Computed values

Pt2AgCu3Al2 (R3m) | r2SCAN meta-GGA | density: 11.28 g cm⁻³ | average nearest-neighbour interatomic distance: 2.555 Å | unit cell dimension a: 4.253 Å | c: 20.94 Å | mean radius of the first coordination shell around the platinum site: 2.733 Å